Computed values

With HSE06, we obtain for Na replacing Hf (Na_{Hf}) in amorphous Hf–O (33.3 at.% Hf and 66.7 at.% O) (mean over sites) (remark: this method missed its lab check; a learned potential made the glass) a vertical trap level above the valence band edge for q = -2 → -3 of 3.16 eV and an E_CBM − ε_vert(-2→-3) of 2.46 eV. Calculations on Ti replacing Al (Ti_{Al}) in amorphous La–Al–O (20 at.% La, 20 at.% Al and 60 at.% O) (mean over sites) with HSE06 (remark: this method missed its lab check; a learned potential made the glass; only 1 of 6 sites gave a value) yield a vertical trap level above the valence band edge for q = 0 → -1 of 5.63 eV and an E_CBM − ε_vert(0→-1) of -0.31 eV.